[r2SCANh] MnP-type CrAs: site-resolved spin magnetic moment of Cr = 3.02 μB, site-resolved spin magnetic moment of As = 0.00 μB; vs measured: ordered moment 1.67 μB (MnP type, for Cr, double-helix order)
[GGA-PBEsol] Cr2GaC (P63/mmc): site-resolved spin magnetic moment of Cr = 0.26 μB